Q: What does HSE06 give for PbHg$_{2}$Te$_{3}$ (space group P$\bar{3}$m1) (under 2 GPa pressure)?
A: The DOS near E$_{F}$ (about ±0.2 eV) is 0.207 states/eV per atom.